## CrB-type LaGa (Cmcm), (010) surface
r2SCAN results
remark: on (010), next to Ga and La
kinetic barrier to dissociation of surface-bound CO2 with the r2SCAN meta-GGA: 0.72 eV
CO2 dissociation TS energy (r2SCAN): -1.77 eV